Calculated properties

We ran DFT (r2SCAN) on hexagonal ThAu2 [P6/mmm, No. 191] and found that its energy above hull is 0.0 meV/atom, its cohesive energy is 5.04 eV/atom, its states at Fermi level is 0.53 per eV per atom, its unenhanced Sommerfeld coefficient is 3.72 mJ/(mol K²), its density is 15.23 g/cm³ and its formation energy with spin-orbit coupling is -0.808 eV/atom. When BaPtSi2 [Cmcm] is calculated with DFT (r2SCAN), the energy above hull is 87 meV/atom, the cohesive energy is 5.00 eV/atom, the states at Fermi level is 0.50 per eV per atom, the unenhanced Sommerfeld coefficient is 4.72 mJ/(mol K²), the density is 7.41 g/cm³ and the formation energy with spin-orbit coupling is -0.726 eV/atom. When ThCr2Si2-type ScCo2Si2 is calculated with DFT (r2SCAN), the energy above hull is 0.0 meV/atom, the cohesive energy is 5.28 eV/atom, the states at Fermi level is 0.42 per eV per atom, the unenhanced Sommerfeld coefficient is 4.90 mJ/(mol K²) and the density is 5.43 g/cm³. When monoclinic HfIn [C2/m, No. 12] is calculated with DFT (r2SCAN), the energy above hull is 53 meV/atom, the cohesive energy is 4.58 eV/atom, the states at Fermi level is 0.50 per eV per atom, the unenhanced Sommerfeld coefficient is 2.38 mJ/(mol K²), the density is 11.16 g/cm³ and the formation energy with spin-orbit coupling is -0.207 eV/atom. When AgMnTe2 [P1] is calculated with r²SCAN+rVV10, the energy above hull is 70 meV/atom, the cohesive energy is 3.17 eV/atom, the states at Fermi level is 0.27 per eV per atom, the unenhanced Sommerfeld coefficient is 2.56 mJ/(mol K²), the density is 6.49 g/cm³ and the formation energy with spin-orbit coupling is -0.252 eV/atom. When hexagonal YMgAg2 [P63/mmc, No. 194] is calculated with DFT (r2SCAN), the energy above hull is 8 meV/atom, the cohesive energy is 3.18 eV/atom, the states at Fermi level is 0.77 per eV per atom, the unenhanced Sommerfeld coefficient is 7.28 mJ/(mol K²) and the density is 6.28 g/cm³. When Fe2ZnAl [Cmmm] is calculated with DFT (r2SCAN), the energy above hull is 49 meV/atom, the cohesive energy is 3.72 eV/atom, the states at Fermi level is 0.49 per eV per atom, the unenhanced Sommerfeld coefficient is 4.56 mJ/(mol K²) and the density is 6.69 g/cm³. When tetragonal Mg30AlVO32 [P4/mmm, No. 123] is calculated with r²SCAN+U, the energy above hull is 58 meV/atom, the states at Fermi level is 0.03 per eV per atom, the unenhanced Sommerfeld coefficient is 3.8 mJ/(mol K²) and the density is 3.64 g/cm³. When rhombohedral Cu6MgS6 [R-3m, No. 166] is calculated with DFT (r2SCAN), the energy above hull is 31 meV/atom, the cohesive energy is 3.76 eV/atom, the states at Fermi level is 0.38 per eV per atom, the unenhanced Sommerfeld coefficient is 11.6 mJ/(mol K²) and the density is 4.63 g/cm³. When tetragonal Ca2Rh4CuAs3 [P-4m2, No. 115] is calculated with DFT (r2SCAN), the energy above hull is 35 meV/atom, the cohesive energy is 4.61 eV/atom, the states at Fermi level is 0.58 per eV per atom, the unenhanced Sommerfeld coefficient is 13.6 mJ/(mol K²) and the density is 7.45 g/cm³. We ran DFT (r2SCAN) on K3Li2CuF9 [P-3m1] and found that its energy above hull is 28 meV/atom, its cohesive energy is 3.73 eV/atom, its states at Fermi level is 0.65 per eV per atom, its unenhanced Sommerfeld coefficient is 22.9 mJ/(mol K²) and its density is 3.27 g/cm³. When tetragonal Y2NiPd3Ge4 [P-4m2, No. 115] is calculated with DFT (r2SCAN), the energy above hull is 59 meV/atom, the cohesive energy is 4.82 eV/atom, the states at Fermi level is 0.55 per eV per atom, the unenhanced Sommerfeld coefficient is 12.9 mJ/(mol K²) and the density is 7.90 g/cm³.